Computed values

Pt3C2O2 [P-31m]
functional: DFT-PBEsol
M_tot: 0.00 μB per formula unit

MgV2O4 (magnesium vanadium oxide) [I4_1/a]
functional: r²SCAN+U
M_tot: 0.00 μB per formula unit

Co21B6Sb2 [Fm-3m]
functional: DFT-r2SCAN
M_tot: 24.94 μB per formula unit

BaEuTi2O6 (barium europium titanium oxide) [I-42m]
functional: DFT-HSE06
remark: another spin order may be lower
M_tot: 7.0 μB per formula unit

SbAs3Te6 [Cm]
functional: r²SCANh
M_tot: 0.00 μB per formula unit

BaRu2Sn2 intermetallic [Fddd]
functional: DFT-r2SCAN
M_tot: 0.00 μB per formula unit

MgB2C2 [Pnnm]
functional: DFT-HSE06
M_tot: 0.00 μB per formula unit

ZrMnGe (zirconium manganese germanide) [Pnma]
functional: SCAN+rVV10
remark: other calculations of this phase find no net moment
M_tot: 2.90 μB per formula unit

Ba3La2Sb4 (barium lanthanum antimonide) [C222_1]
functional: DFT-r2SCAN
M_tot: 0.00 μB per formula unit

Cs3NiO4 (cesium nickel oxide) [Imm2]
functional: r²SCAN+rVV10
M_tot: 0.00 μB per formula unit

SrScO (strontium scandium oxide) [P2/m]
functional: DFT-r2SCAN
M_tot: 0.00 μB per formula unit

UZr3N4 (uranium zirconium nitride) [R-3m]
functional: DFT-r2SCAN
remark: the magnetic order is undecided
M_tot: 2.01 μB per formula unit

V3ZnN (vanadium zinc nitride) [Cmcm]
functional: DFT-r2SCAN
M_tot: 0.00 μB per formula unit

CsVCl3 (cesium vanadium chloride) [P6_3/mmc]
functional: DFT-r2SCAN
M_tot: 0.00 μB per formula unit

Cd2Co3O5 (cadmium cobalt oxide) [I-4m2]
functional: DFT-PBE
remark: another spin order may be lower
M_tot: 8.74 μB per formula unit

Ba2FeTaO6 (barium iron tantalum oxide) [Fm-3m]
functional: r²SCAN+rVV10
remark: other calculations of this phase find no net moment
M_tot: 5.00 μB per formula unit

YSF [P63mc]
functional: DFT-r2SCAN
M_tot: 0.00 μB per formula unit

AcCuF6 (actinium copper fluoride) [C2/m]
functional: HISS
M_tot: 0.00 μB per formula unit

As4S4 [C2/c]
functional: DFT-r2SCAN
M_tot: 0.00 μB per formula unit

BaIn2Te4 (barium indium telluride) [I422]
functional: DFT-r2SCAN
M_tot: 0.00 μB per formula unit

Ce5YS6 (cerium yttrium sulfide) [C2/m]
functional: DFT-r2SCAN
M_tot: 0.00 μB per formula unit

Ca2Ni5O8 (calcium nickel oxide) [Immm]
functional: PBE+U
M_tot: 2.00 μB per formula unit

IrAgCu2Co4 intermetallic [P3m1]
functional: DFT-r2SCAN
remark: another spin order may be lower
M_tot: 8.39 μB per formula unit

Heusler MnCo2Ge
functional: DFT-PBE
M_tot: 5.00 μB per formula unit

NbCo2Ni2Ag intermetallic [Imm2]
functional: DFT-PBEsol
remark: another spin order may be lower
M_tot: 1.26 μB per formula unit

PbPtSe (lead platinum selenide) [P3_121]
functional: DFT-PBEsol
M_tot: 0.00 μB per formula unit

MnPt3 intermetallic [P4/mmm]
functional: vdW-DF2
remark: not the ground state
M_tot: 0.00 μB per formula unit

Ba2MoO3F4 [Cc]
functional: DFT-r2SCAN
M_tot: 0.00 μB per formula unit

NiSnO2 (nickel tin oxide) [P6_3/mmc]
functional: MVS
remark: not the ground state
M_tot: 1.88 μB per formula unit

MnCoZn2 intermetallic [I4/mmm]
functional: DFT-r2SCAN
M_tot: 5.01 μB per formula unit

MnPt5 [Cmmm]
functional: DFT-r2SCAN
M_tot: 5.18 μB per formula unit

Na3AgO2 (sodium silver oxide) [Ibam]
functional: DFT-r2SCAN
M_tot: 0.00 μB per formula unit